Computed values

We ran DFT-HSE06 on Ti on Si's site in amorphous Si2N2O (mean over sites) (remark: this method failed its lab check in oxides; a learned potential made the glass) and found that its effective electron–electron correlation energy U (charge state -1) is 1.38 eV.

When P on Si's site in amorphous La2Si2O7 (mean over sites) is calculated with DFT-HSE06 (remark: this method failed its lab check; a learned potential made the glass; only 2 of 6 sites gave a value), the effective electron–electron correlation energy U (charge state 0) is -2.22 eV.

We ran DFT-HSE06 on a Co substitutional on Al in amorphous AlO (atomic ratio Al:O = 40:60) (average over sites) (remark: this method failed its lab check; a learned potential made the glass) and found that its effective electron–electron correlation energy U (charge state -1) is 3.47 eV.

When the Ag interstitial in amorphous LaAlO (atomic ratio La:Al:O = 20:20:60) (average over sites) is calculated with DFT-HSE06 (remark: this method failed its lab check; a learned potential made the glass), the effective electron–electron correlation energy U (charge state +1) is 3.29 eV and the effective electron–electron correlation energy U (charge state 0) is -0.41 eV.

When the H interstitial in amorphous HfSiO (atomic ratio Hf:Si:O = 16.7:16.7:66.7) (average over sites) is calculated with DFT-HSE06 (remark: this method failed its lab check; a learned potential made the glass; only 6 of 12 sites gave a value), the effective electron–electron correlation energy U (charge state 0) is -2.67 eV.

When a Cr substitutional on Si in amorphous NaSiO (atomic ratio Na:Si:O = 22.2:22.2:55.6) (average over sites) is calculated with DFT-HSE06 (remark: this method failed its lab check; a learned potential made the glass; HSE06 spreads holes too much in silica), the effective electron–electron correlation energy U (charge state 0) is 2.12 eV and the effective electron–electron correlation energy U (charge state -1) is 1.62 eV.

We ran DFT-HSE06 on V on In's site in amorphous In2O3 (mean over sites) (remark: this method failed its lab check; a learned potential made the glass) and found that its effective electron–electron correlation energy U (charge state +1) is 0.77 eV.

We ran DFT-HSE06 on interstitial Ti in amorphous La2O3 (mean over sites) (remark: this method failed its lab check; a learned potential made the glass; only 2 of 5 sites gave a value) and found that its effective electron–electron correlation energy U (charge state +2) is 0.73 eV.